## SnNbSe4 in C2/m
r2SCAN+rVV10 results
unit cell volume: 550.8 Å³
number of atoms in the cell: 24

## SeOCl2 in P2_1/m
r2SCAN+D3(BJ) results
unit cell volume: 195.9 Å³
number of formula units Z: 2